tetragonal Sr2Cu2CoO2Se2 (space group #139) by DFT (r2SCAN) => separation ΔE between the top valence band and the next lower band at the hole band edge 0.01 eV, minimum CB to CB+1 separation ΔE_min around the CBM 0.42 eV, smallest energy separation to the next band among states near the valence band maximum 0.00 eV
Ga3BO6 (space group Pnma) by DFT (r2SCAN) => separation ΔE between the top valence band and the next lower band at the hole band edge 0.00 eV, minimum CB to CB+1 separation ΔE_min around the CBM 1.96 eV, smallest energy separation to the next band among states near the valence band maximum 0.00 eV, energy of the lowest opposite-spin conduction state above the conduction band minimum 0.00 eV, splitting between the spin-up and spin-down valence band maxima 0.00 eV
tetragonal BaSnF4 (space group #129) by r2SCAN+rVV10 => separation ΔE between the top valence band and the next lower band at the hole band edge 0.89 eV, minimum CB to CB+1 separation ΔE_min around the CBM 0.00 eV, smallest energy separation to the next band among states near the valence band maximum 0.19 eV, max(⟨me*⟩, ⟨mh*⟩) 2.51 m0, heavier-to-lighter carrier mean effective mass ratio 3.80
monoclinic InRhSe2Cl2 (space group #11) by r2SCAN+rVV10 => separation ΔE between the top valence band and the next lower band at the hole band edge 0.66 eV, minimum CB to CB+1 separation ΔE_min around the CBM 0.37 eV, smallest energy separation to the next band among states near the valence band maximum 0.38 eV, lightest in-plane electron effective mass 0.51 m0, conduction-band effective mass ratio in the layer plane (heaviest to lightest direction) 7.5